{"compound": "CdHg2Zn2Se5", "space_group": "R3m, no. 160", "system": "ordering with R3m symmetry, 25% of pairs unlike", "method": "hybrid DFT (HSE06)", "remark": "doubtful: it includes the strain energy of another functional's geometry", "E_rel (reference: R3m ordering, 0% unlike pairs) [meV/atom]": -0.835}